compound, space group, method, result
MgIr2Ge2, Pmmn, r²SCAN, volume of the conventional unit cell (10 atoms) 163.3 Å³
NbHfLaO5, No. 13, r²SCAN, volume of the conventional unit cell 880.0 Å³; number of formula units Z 8
ZnCu3, No. 47, GGA-PBEsol, volume of the conventional unit cell (4 atoms) 47.36 Å³; volume per atom 11.84 Å³
AuV5, No. 10, PET-OMAD-S (machine-learned potential), volume of the conventional unit cell (6 atoms) 81.14 Å³; volume per atom 13.52 Å³
CrTi6C4Ge, P-6m2, PET-OMat-S (machine-learned potential), volume of the conventional unit cell (12 atoms) 146.8 Å³
PdLa2Si2, No. 12, r²SCAN, volume of the conventional unit cell 477.8 Å³; number of formula units Z 4
BeHg2Te3, No. 9, r2SCAN+rVV10, volume of the conventional unit cell (Z = 4) 718.6 Å³; volume per atom 29.94 Å³
Zn2Pb4Se3Te3, No. 12, r²SCAN, volume of the conventional unit cell 717.6 Å³; number of formula units Z 2
Ga5NiCoLa, No. 44, GGA-PBEsol, volume of the conventional unit cell 263.5 Å³; number of atoms in the cell 16
Sc2CaBa2S6, No. 15, r²SCAN, volume of the conventional unit cell 1074 Å³; number of atoms in the cell 44
Al4ZnMnTe8, No. 5, MACE-MPA-0 (machine-learned potential), volume of the conventional unit cell (Z = 2) 896.3 Å³; volume per atom 32.01 Å³
ZnCd4SeTe4, No. 8, r²SCAN, volume of the conventional unit cell 648.6 Å³; number of formula units Z 2
MnAu4Mg3, I4/mmm, SevenNet-0 (machine-learned potential), volume of the conventional unit cell 281.0 Å³; number of atoms in the cell 16
NiPt6ReMn, No. 42, PET-OMat-S (machine-learned potential), volume of the conventional unit cell 524.0 Å³; number of formula units Z 4
AuSr2Ge, No. 38, GGA-PBEsol, volume of the conventional unit cell (8 atoms) 229.9 Å³
Ba2SF2, No. 164, GGA-PBEsol, volume of the conventional unit cell 120.4 Å³; number of formula units Z 1
PbZnPt3Sb, No. 38, vdW-DF2, volume of the conventional unit cell 550.8 Å³; number of formula units Z 4
TiRuRh2, P4/mmm, HSE, volume of the conventional unit cell 55.01 Å³; number of atoms in the cell 4
Ba2SrSn2Sb4, C2/m, r2SCAN+rVV10, volume of the conventional unit cell (Z = 2) 634.7 Å³; volume per atom 35.26 Å³
Co2TiP2, No. 164, HSE, volume of the conventional unit cell (Z = 1) 62.47 Å³; volume per atom 12.49 Å³
Zr2ScN2, No. 71, r²SCAN, volume of the conventional unit cell (10 atoms) 145.1 Å³; volume per atom 14.51 Å³
ordered GaP0.25As0.5Sb0.25, No. 25, GFN1-xTB (tight binding), volume of the conventional unit cell (8 atoms) 197.9 Å³
MoW3S2Se6, No. 156, rev-vdW-DF2, volume of the conventional unit cell 238.7 Å³; number of formula units Z 1
LiNaH2S2, No. 6, GGA-PBEsol, volume of the conventional unit cell 99.44 Å³; number of formula units Z 1